First-principles data

cubic sodium niobium oxide, pressurized to 2 GPa by WC (remark: doubtful) → hole mass (harmonic mean over directions) 1.587 m_e